Calculated properties

Crystal & Space group & Case & Method & Result \\
\hline
tetragonal V5Sb4 & I4/m, tetragonal & double counting: fixed, kelvin: 600 & PBEsol+DMFT at 600 K with a fixed double counting, paramagnetic & paramagnet's gap by DMFT 0.0 eV; mass enhancement by DMFT 1.8; electronic heat capacity coefficient γ by DMFT, per formula unit 36.1 mJ/(mol K²); paramagnet's largest lasting local moment along one axis by DMFT 0.7 μB; largest instantaneous local moment along one axis by DMFT 2.13 μB \\
rhombohedral SrTl2O2 & R-3m, rhombohedral & - & HSE & energy of formation -1.42 eV per atom \\
trigonal Pa2InBa2CsO9 & P-3m1, trigonal & - & r²SCAN & calculated band gap 3.51 eV \\
Ga3Po2Br5 & P1 & - & r2SCAN+rVV10, with polar phonons by Feynman's polaron & mass of the electrons' large polaron 0.491 mₑ \\